First-principles data

compound & space group & case & theory & remark & result & measured \\
\hline
CdAgKSeS & P-1, No. 2 & - & DFT (r2SCAN) & doubtful: the cell and its end members may not have kept one structure & enthalpy of mixing ΔH_mix from the P2/c end members KAgCdSe2 and KAgCdS2 -0.24 meV/atom & - \\
MoVSi3C5 & P3m1, No. 156 & - & hybrid DFT (HSE06) & doubtful: it includes the strain energy of another functional's geometry & formation energy per atom 0.01 eV atom⁻¹ & - \\
hexagonal cadmium selenide & - & - & SCAN & - & formation energy per atom -0.70 eV atom⁻¹ & formation enthalpy -136 kJ/mol, or -0.7048 eV/atom \\
AlPtNaO4 & Imma, No. 74 & - & DFT (r2SCAN) & - & hole effective mass along the b axis 2.8 m_e & - \\
AgLiTeCl6 & P-31c, No. 163 & - & r2SCAN+rVV10 shifted to the HSE06 gap & - & optical absorption edge at 1 μm⁻¹ (direct transitions only) 3.29 eV; calculated excess of the optical onset over the energy gap 0.22 eV; optical absorption edge at 10 μm⁻¹ (direct transitions only) 3.47 eV; direct absorption coefficient at 589 nm 0.00 per μm; maximum theoretical PV efficiency for a 0.5-micrometer-thick absorber (direct absorption only) 2.0 % & - \\
Mo2SeS3 & P3m1, No. 156 & - & HSE06 with spin–orbit coupling & - & relaxation-time-normalized electrical conductivity of the undoped crystal parallel to the a axis at 600 K 0.00011 ×10¹⁸ per Ω m s; relaxation-time-normalized electrical conductivity of the undoped crystal parallel to the a axis at 900 K 0.0081 ×10¹⁸ per Ω m s & - \\
CrV2Te3Se & Cm & - & hybrid DFT (HSE06) & - & calculated electronic band gap 0.16 eV & - \\
a-Ti0.6Si0.2La0.14Hf0.06O1.93 & - & - & r2SCAN+rVV10 & a learned potential made the glass & dens. 4.424 g/cc; Young's modulus 105.118 GPa; ⟨CN_cation⟩ 5.562; avg. bond length 2.014 Å; formation energy -3.338 eV atom⁻¹ & - \\
Ag(111)/LaTaO4(100), lattice match 3 & - & - & r2SCAN+rVV10 & this method failed a lab check: work of separation & work of separation (WoS) 0.697 J/m^2 & - \\
Pt8Zr & I4/mmm, No. 139 & - & DFT (r2SCAN) & - & incompressibility 254 GPa & - \\
GaAu5Y6 & Immm, No. 71 & - & DFT (r2SCAN) & - & lightness (L*) 72; color coordinate a* 1; CIELAB b* 5; C*_ab 5 & - \\
TiZrBa2O6 & Fm-3m, No. 225 & nitrogen substituting for oxygen & r2SCAN with HSE06 band edges & - & zero-phonon line for electron capture in charge state 0 2.19 eV; reorganisation energy λ for electron capture by a centre of charge 0 1.13 eV; mean phonon energy E_ph for capture of an electron by the 0 charge state 57 meV; lower limit on the Huang–Rhys factor for electron capture by a center of charge 0 19.8; classical CC-diagram barrier to nonradiative electron trapping by a defect of charge 0 0.25 eV; PL peak position for radiative electron capture by the 0 charge state 1.06 eV & - \\
ScSeS & Cmcm, No. 63 & - & r2SCAN+rVV10 & - & crystallographic density D_x 3.96 g/cc; energy relative to competing phases 78 meV/atom; E_coh per atom 5.03 eV atom⁻¹; density of states at the Fermi level 0.09 per eV per atom & - \\
6H-perovskite Ru2BiBa3O9 & - & - & hybrid DFT (HSE06) & - & calculated electronic band gap 1.76 eV & - \\
Y4CaS7 & Cm, No. 8 & - & DFT (r2SCAN) & - & electron effective mass m* 0.65 m_e & - \\
VSiAs & P4/nmm, No. 129 & - & DFT (r2SCAN) & - & ε_2^inter(3 eV) 24; ε_2^inter(5 eV) 20 & - \\
Nb3VP6O24 & P1, No. 1 & - & r2SCAN+U & - & per-atom electron population of the occupied Nb(4d) states 2.5; occupied Nb 4d band center relative to the valence band maximum -6.55 eV; per-atom electron population of the occupied V(3d) states 3.0; occupied V 3d band center relative to the valence band maximum -2.27 eV; per-atom electron population of the occupied P(3p) states 1.0; occupied P 3p band center relative to the valence band maximum -7.06 eV & - \\
BiPtScO6 & P42nm & at 600 K & DFT (r2SCAN) & - & phonon thermal conductivity 6.0 W/(m K); κ_L (isotopically pure) 6.0 W/(m K); κ_L at 100 nm grain size 4.2 W/(m K); lattice thermal diffusivity α_L 1.9 mm²/s; C_V per unit volume 3.13 MJ/(m³ K); anharmonic phonon linewidth as a percentage of phonon frequency (weighted by heat capacity) 2.9 & - \\
arsenopyrite-type FeAsSe & - & - & hybrid DFT (HSE06) & - & calculated electronic band gap 1.14 eV & band gap 0.6 eV (arsenopyrite type, ceramic, thermal gap, from data at 600-900 K, resistivity versus temperature) \\
lithium triniobate & C2/c, No. 15 & - & DFT (r2SCAN) & - & incompressibility 106 GPa & - \\
OsCoTlO6 & P312, No. 149 & - & hybrid DFT (HSE06) & - & magnitude of the largest Os magnetic moment within atomic spheres 0.85 μ_B & - \\
CdCN2 & R-3m & +0.5% biaxial strain in the (0001) plane & DFT (r2SCAN) & - & calculated electronic band gap 2.74 eV & - \\
Sn7Rh2Y3 & Cmmm, No. 65 & - & DFT (r2SCAN) & - & average Bader charge of Y 1.65 e; average Bader charge of Rh -1.21 e; average Bader charge of Sn -0.36 e & - \\
Ga2V8P & C2/m, No. 12 & - & DFT (r2SCAN) & - & volume per atom 13.2 Å³/atom & - \\